Calculated properties

| formula | symmetry | method | unit cell volume [Å³] | number of atoms in the cell |
|---|---|---|---|---|
| tetragonal Co2PdSi2 | P4/mbm | SevenNet-0 (machine-learned potential) | 119.3 | 10 |